MgAl3SiN5 [P21]; DD-r2SCANH; smallest vertical gap relative to the band gap Eg, both from DD-r2SCANH 0.02 eV
Si₆B₇P₇H₃₆ [C2]; DD-r2SCANH; smallest vertical gap relative to the band gap Eg, both from DD-r2SCANH 0.00 eV
CuCd₂GaTe₄ (copper cadmium gallium telluride) [I-42m]; DD-r2SCANH with spin-orbit coupling; smallest vertical gap relative to the band gap Eg, both from DD-r2SCANH 0.00 eV
kesterite SnBeCu₂Se₄; DD-r2SCANH with spin-orbit coupling; smallest vertical gap relative to the band gap Eg, both from DD-r2SCANH 0.00 eV
Ba₂Mg₃F₁₀ (barium magnesium fluoride) [C2/m]; DD-r2SCANH with spin-orbit coupling; smallest vertical gap relative to the band gap Eg, both from DD-r2SCANH 0.00 eV